MACE-MPA-0 (machine-learned potential) run on aluminum arsenide finished: cell volume (8 atoms) = 187.0 Å³
r2SCAN+rVV10 run on Pb4Te3S (Pm-3m, no. 221) finished: cell volume = 259.4 Å³, number of formula units Z = 1
DFT-LDA run on BaSrMgP2 (Cm, no. 8) finished: cell volume = 546.0 Å³, number of formula units Z = 4, volume per atom = 27.30 Å³
DFT-LDA run on BaZn2O3 (Immm, no. 71) finished: cell volume = 152.3 Å³, number of atoms in the cell = 12
r2SCAN+U run on LiLa2FeO6 (R-3, no. 148) finished: cell volume (hexagonal axes) = 338.4 Å³, number of atoms in the cell = 30
r²SCAN run on CsLiZnF6 (P312, no. 149) finished: cell volume = 148.0 Å³, number of formula units Z = 1
r2SCAN+U run on NiMn2F6 (P4_2/mnm, no. 136) finished: cell volume = 225.0 Å³, number of atoms in the cell = 18, volume per atom = 12.50 Å³
HSE run on Ba3GeO (I4/mcm, no. 140) finished: cell volume = 618.4 Å³, number of formula units Z = 4, volume per atom = 30.92 Å³
GGA-PBEsol run on MgScZr (I4mm, no. 107) finished: cell volume (Z = 2) = 135.5 Å³
GGA-PBEsol run on PtAu4 (Im-3m, no. 229) finished: cell volume (10 atoms) = 210.8 Å³
GGA-PBEsol run on lithium hydride (Fm-3m, no. 225) finished: cell volume (8 atoms) = 62.78 Å³
HSE run on Y6AsPSb4 (Cmmm, no. 65) finished: cell volume (Z = 2) = 663.5 Å³
r²SCAN run on Pt3Ga (P4/mbm, no. 127) finished: cell volume = 240.8 Å³, number of atoms in the cell = 16
rVV10 run on C10CdMn2O10 (P-1, no. 2) finished: cell volume (23 atoms) = 345.5 Å³
MACE-MPA-0 (machine-learned potential) run on Ti2CuAl3 (R-3m, no. 166) finished: cell volume (hexagonal axes) = 276.0 Å³, number of atoms in the cell = 18, volume per atom = 15.33 Å³
r²SCAN run on AgBO2 (Cc) finished: cell volume (Z = 4) = 228.3 Å³
r²SCAN run on Na5CuO2Te (P4/mmm, no. 123) finished: cell volume (9 atoms) = 183.1 Å³
GGA-PBEsol run on Cd3SeTe2 (Immm, no. 71) finished: cell volume = 306.6 Å³, number of atoms in the cell = 12
WC run on RbSrAs (P4/nmm) finished: cell volume = 232.1 Å³, number of formula units Z = 2
GGA-PBEsol run on indium suboxide (Pn-3m, no. 224) finished: cell volume (6 atoms) = 125.9 Å³
r²SCAN run on Nb4BC (Fdd2, no. 43) finished: cell volume (Z = 8) = 693.3 Å³
r²SCAN run on Tl2Ce4O11 (P2_1/c, no. 14) finished: cell volume (Z = 4) = 958.8 Å³, volume per atom = 14.10 Å³
r²SCAN run on HfTiNb14 (Cmmm, no. 65) finished: cell volume = 582.1 Å³, number of formula units Z = 2, volume per atom = 18.19 Å³
r²SCAN run on Li2CuSi (F-43m, no. 216) finished: cell volume (16 atoms) = 195.5 Å³